Within r²SCAN, Y4PdGa (space group C2/c, no. 15) is found to have a unit cell volume of 648.2 Å³ and a number of formula units Z of 4.
Within PBE+SOC, CsCl-type TlBr is found to have a unit-cell volume (Z = 1) of 66.03 Å³ and a volume per atom of 33.01 Å³.
CsWO3(OH) (space group P21, no. 4) was studied in r²SCAN, where its conventional cell volume (Z = 2) equals 218.1 Å³.
Nd3AlO6 (space group Cmc21, no. 36) was studied in r²SCAN, where its volume of the unit cell equals 588.0 Å³, its number of formula units Z equals 4 and its volume per atom equals 14.70 Å³.
Within GGA-PBEsol, HfTiVN3 (space group I4mm, no. 107) is found to have a volume of the conventional unit cell (12 atoms) of 118.7 Å³.
MgGaCrO4 (space group P4122, no. 91) was studied in r2SCAN+U, where its cell volume (28 atoms) equals 283.1 Å³.
Mn3Cu7Sb3 (space group P63/m) was studied in GGA-PBE, where its cell volume (26 atoms) equals 392.1 Å³.
HfSiC2 (space group P3m1, no. 156) was studied in GGA-PBEsol, where its volume of the unit cell equals 207.4 Å³, its number of atoms in the cell equals 16 and its volume per atom equals 12.96 Å³.
HgAl2Se2Te2 (space group C2, no. 5) was studied in r²SCAN, where its cell volume V equals 414.9 Å³ and its number of formula units Z equals 2.
AcHFI (space group R3m, no. 160) was studied in r2SCAN+D3(BJ), where its volume of the conventional unit cell (hexagonal axes) equals 278.6 Å³ and its number of atoms in the cell equals 12.
Within r2SCAN+rVV10, Y3In5 (space group Cmcm, no. 63) is found to have a volume of the unit cell of 813.4 Å³ and a number of formula units Z of 4.
cubic perovskite YPd3B was studied in r²SCAN, where its cell volume (Z = 1) equals 79.00 Å³.